| compound | symmetry | case | method | remark | result |
|---|---|---|---|---|---|
| Ba8InGa2 | Imm2 | - | DFT (r2SCAN) | - | per-atom electron population of the occupied Ba(5p) states 6.0; EF-referenced center of mass of the occupied Ba 5p partial DOS -14.39 eV; per-atom electron population of the occupied In(5s) states 1.6; EF-referenced center of mass of the occupied In 5s partial DOS -4.85 eV; per-atom electron population of the occupied In(5p) states 3.7; EF-referenced center of mass of the occupied In 5p partial DOS -0.78 eV |
| Au(100) on top of PbTe(100) | - | - | r2SCAN+rVV10 | - | shortest nearest-neighbour distance across the interface 2.81 angstrom; interfacial dipole energy 1.09 eV |
| BiNp2Rb3Se6 | No. 12 | - | r2SCAN+rVV10 | - | NV (300 K) 1.3e+20 per cm³; spacing between the uppermost valence band and the next one of like spin 0.12 eV; absolute energy difference between the majority- and minority-spin VBMs 1.59 eV |
| Zr3Ir2Zn3 | P-62m | - | DFT (r2SCAN) | - | ρλ along the worst axis 22.5 ×10⁻¹⁶ Ω m² |
| BaO8P2Pt | No. 12 | - | DFT (r2SCAN) | - | ΔE(VB1–VB2) 0.67 eV |
| GaInS3 | No. 36 | Mg_In, in the growth limit that most favours this defect | r2SCAN+rVV10 with HSE06 band edges | further charges may be stable | defect formation energy of the +3 charge state for EF at the valence band edge 0.53 eV; defect formation energy of the +1 charge state for EF at the valence band edge 0.63 eV; defect formation energy of the 0 charge state for EF at the valence band edge 1.15 eV; defect formation energy of the -1 charge state for EF at the valence band edge 1.76 eV |
| Ag4AlGa2 | No. 2 | - | DFT (r2SCAN) | - | mean atomic volume 16.8 Å3/atom |
| B2Cs2O6U | No. 166 | - | r2SCAN+U | - | energy above the hull (EAH) 17 meV/atom; ρ 5.54 g/cm^3 |
| Ru3SiY2 | No. 194 | - | DFT (r2SCAN) | - | mean atomic volume 17.4 Å3/atom |
| MgNa4O6Te | No. 5 | Li_Mg | r2SCAN with HSE06 band edges | further charges may be stable | emission bandwidth at 300 K for electron capture by a center of charge 0 0.73 eV |
| Hg4Te7Zn3 | No. 160 | ordered, space group R3m, 43% unlike pairs | DFT-PBEsol | - | mean atomic volume 31.7 Å3/atom |
| CrGeMnO6 | No. 102 | - | r2SCAN+U shifted to the HSE06 gap | - | n(0) 2.57; clamped-ion dielectric permittivity ε(∞) 6.62; real part of the complex refractive index at 589 nm 2.94; static electronic birefringence 0.094; birefringence at 589 nm 0.124; absorption threshold for vertical transitions at α = 1 μm⁻¹ 2.29 eV |